r2SCAN+rVV10 run on Cl7 Cs3 Pu2 (I4/mmm) finished: energy above hull = 45 meV/atom, cohesive energy = 3.87 eV/atom, states at Fermi level = 0.13 per eV per atom, unenhanced Sommerfeld coefficient = 3.6 mJ/(mol K²), density = 4.37 g/cm³, formation energy with spin-orbit coupling = -2.232 eV/atom
r2SCAN+rVV10 run on As1 Te4 Ti1 (C2/m) finished: energy above hull = 58 meV/atom, cohesive energy = 3.36 eV/atom, states at Fermi level = 0.44 per eV per atom, unenhanced Sommerfeld coefficient = 6.24 mJ/(mol K²), density = 6.25 g/cm³, formation energy with spin-orbit coupling = -0.363 eV/atom
r2SCAN meta-GGA run on In3 Y4 (R-3) finished: energy above hull = 55 meV/atom, cohesive energy = 3.93 eV/atom, states at Fermi level = 0.74 per eV per atom, unenhanced Sommerfeld coefficient = 12.25 mJ/(mol K²), density = 6.04 g/cm³
r2SCAN meta-GGA run on Mo2 Sc1 Y1 (P4mm) finished: energy above hull = 113 meV/atom, cohesive energy = 4.74 eV/atom, states at Fermi level = 0.87 per eV per atom, unenhanced Sommerfeld coefficient = 8.20 mJ/(mol K²), density = 6.38 g/cm³